r²SCAN with HSE06 band edges predicts that N on P's site in LaSi2P6 (Cmc21) (site 4a at 0 0.16 0.72, in the growth that favours it most) (remark: further charges may be stable) has a formation energy (charge +1, Fermi level at VBM) of 2.05 eV and a formation energy (charge 0, Fermi level at VBM) of 1.90 eV.
r²SCAN+rVV10 with HSE06 band edges gives S vacancy in KDyS2 (R-3m) (in the growth that favours it most) (remark: further charges may be stable) a formation energy (charge +2, Fermi level at VBM) of -3.35 eV, a formation energy (charge +1, Fermi level at VBM) of -1.55 eV and a formation energy (charge 0, Fermi level at VBM) of 1.25 eV.
r²SCAN+U predicts that VScZnO4 (C2/m) has a n(Zn 3d) per atom summed over filled states of 9.9, a band center ε_3d − E_VBM of occupied Zn states of -5.98 eV, a n(Sc 3d) per atom summed over filled states of 1.2, a band center ε_3d − E_VBM of occupied Sc states of -4.52 eV, a n(V 3d) per atom summed over filled states of 3.1 and a band center ε_3d − E_VBM of occupied V states of -2.27 eV.
DFT-r2SCAN predicts that CuPtTi (I4mm) has a calculated E_g^SOC of 0.00 eV.
DFT-r2SCAN gives Li3GaSiO5 (Pna21) (remark: without LO-TO splitting) a highest-frequency Γ mode without LO–TO splitting of 1047 cm^-1.
r²SCAN with HSE06 band edges predicts that a Eu_Ga center in CuPt-ordered Ga0.5Al0.5As (R3m) (remark: further charges may be stable) has a transition level ε(0/-1) measured from the VBM of 1.00 eV and a transition level ε(0/-1) measured down from the CBM of 0.72 eV.
r²SCAN+rVV10 gives Fm-3m RbF (100) on Cm InGa3N4 (010) [wurtzite (11-20)] a work of separation of 0.852 J/m², a minimum distance across the interface d_min of 2.04 angstrom and an interface dipole of -3.97 eV.
DFT-r2SCAN gives HgNa2SiS2Se2 (Fmm2) a V/N of 26 Å3/atom.